When Sr2MnO2F2 (I4/mmm, tetragonal) is calculated with PBEsol (remark: not the ground state), the average volume per atom is 14.2 Å3/atom.

When electrons in Ca2Mg5Si8O22F2 (C2/m) is calculated with HSE06 with spin–orbit coupling, the Seebeck coefficient S at room temperature and doping concentration 1e+18 cm⁻³ is -397 uV/K, the Seebeck coefficient S at room temperature and doping concentration 1e+19 cm⁻³ is -207 uV/K and the Seebeck coefficient S at room temperature and doping concentration 1e+20 cm⁻³ is -64 uV/K.

When Sr2ScHfO6 (C2/m, monoclinic) is calculated with r2SCAN, the product of resistivity and electron mean free path along the least favourable axis is 31.1 ×10⁻¹⁶ Ω m² and the spin polarization of the current is -100 %.

When non-crystalline HfAlOx (Hf:Al = 71:29) is calculated with r2SCAN+rVV10 (remark: a learned potential made the glass), the mass density is 8.08 g/cm^3.

When PtIn3Ga (C2/m, monoclinic) is calculated with r2SCAN, the 4s-projected electron count per Ga site in the occupied bands is 1.1, the occupied Ga 4s band center relative to the Fermi level is -6.43 eV, the 4p-projected electron count per Ga site in the occupied bands is 2.0 and the occupied Ga 4p band center relative to the Fermi level is -3.66 eV.

When the Mg_Zr–H_i pair in m-ZrO2 is calculated with r2SCAN (remark: the host may rearrange around Mg_Zr–H_i(+1)), the metastable (+1/0) donor level above the valence band is 0.53 eV.

When Ni(SO4)2 (R3) is calculated with r2SCAN+U, the electron density-of-states effective mass is 3.9 mₑ, the conduction band effective density of states N_c at room temperature is 2e+20 cm^-3, the splitting between the lowest CB and the next like-spin CB is 0.13 eV, the exchange splitting between the conduction band minima of the two spin channels is 4.07 eV, the hole effective mass is 27 mₑ and the density-of-states mass m_d* for holes is 13 mₑ.

When BaFeIrO6 (P312, trigonal) is calculated with r2SCAN+U, the net magnetization is 0.00 μB per atom.